Simulation summary

| crystal | space group | method | result |
|---|---|---|---|
| Cu₂KNaSe₂ | #164 | optB88-vdW | unit cell volume 132.5 Å³; number of formula units Z 1 |
| CdGeN₂ | #166 | PBEsol | unit-cell volume (hexagonal axes, Z = 3) 191.9 Å³; volume per atom 15.99 Å³ |